First-principles data

r2SCAN meta-GGA run on SrMnO4 (P21/c) finished: D_calc = 4.02 g/cm^3, E_hull (compound itself excluded from the hull) = 21 meV per atom, atomisation energy per atom = 4.91 eV/atom, density of states at the Fermi level = 0.25 per eV per atom
HSE06 hybrid DFT run on PdAuF5 (P-1), (01-1) surface, ending in F over F and PdAuF, from the bulk band edges finished: CBM depth below vacuum = 6.36 eV